Simulation summary

Q: What does Boltzmann equation in PET-MAD, on a structure that the potential relaxed and DFT didn't give for rhombohedral CdIn4Sb4S (space group R3m) (temperature: 300)?
A: The average phonon linewidth-to-frequency ratio at 300 K from the Boltzmann transport equation with a machine-learned interatomic potential is 3.05 %, the coherence fraction κC/κL at 300 K (MLIP, BTE) is 3.18 %, the 4ph share of the total scattering rate of heat-carrying phonons at 300 K (phonon BTE with an ML potential) is 24.2 % and the phonon MFP at 50% of cumulative κL at 300 K from the Boltzmann transport equation with an MLIP is 120.7 nm.